{"formula": "fluorite CaF2", "case": "(v_{Ca}–v_{F}) defect complex", "xc": "HSE06 hybrid DFT", "remark": "the host may rearrange around v_Ca–v_F(+2); a lower state of v_Ca–v_F(+2) may be missing; the host may rearrange around v_Ca(+1); a lower state of v_Ca(+1) may be missing", "binding energy for v_{Ca}• + v_{F}• → (v_{Ca}-v_{F})•• (isolated defects minus complex) [eV]": -0.01}